DFT results

PaHBr₆ (space group P1̄)
functional: HSE
computed minimum direct energy gap: 3.33 eV
computed Eg^SOC: 3.13 eV
computed minimum direct band gap with spin-orbit coupling: 3.14 eV

NaEuMnH₆ (space group F4̄3m)
functional: r²SCAN
computed minimum direct energy gap: 0.10 eV

Rb₂TlAlO₄ (space group I4̄)
functional: HSE
computed minimum direct energy gap: 3.54 eV
computed Eg^SOC: 3.31 eV
computed minimum direct band gap with spin-orbit coupling: 3.53 eV

Sr4SbAsBr2 (space group P2/m)
functional: HSE
computed minimum direct energy gap: 1.62 eV
computed Eg^SOC: 1.53 eV
computed minimum direct band gap with spin-orbit coupling: 1.53 eV

Sr₂PuHfO₆ (space group C2/m)
functional: HSE
computed minimum direct energy gap: 3.49 eV

C₁₈H₁₄N₂O₂ (space group P1̄)
functional: HSE
computed minimum direct energy gap: 3.62 eV
computed Eg^SOC: 3.49 eV

BaRh(BO₃)₂ (space group R3̄)
functional: r²SCAN
computed minimum direct energy gap: 0.30 eV

Ag2HgGeSeS3 (space group Cm)
functional: HSEsol
computed minimum direct energy gap: 1.00 eV
density: 5.96 g cm⁻³
formation energy with respect to competing phases: 11 meV atom⁻¹

K₂UPuS₄ (space group P2/m)
functional: HSE
computed minimum direct energy gap: 0.57 eV

In₂CrF₅ (space group C2/m)
functional: HSE
computed minimum direct energy gap: 2.62 eV

GdRhCl₆ (space group C2)
functional: HSE
computed minimum direct energy gap: 3.43 eV

Na5LiFe2(CO3)2(PO4)2 (space group Pm)
functional: HSE
computed minimum direct energy gap: 4.00 eV